With WC, we obtain for the (001) surface of CoPTe [P213] (11.5 Å film) a surface IP of 4.8 eV.

Calculations on a (111̄) slab of SrLaO₂(O₂) [Cm] (terminated by O over O and SrLa, from the bulk band edges) with r²SCAN yield a surface IP of 5.2 eV.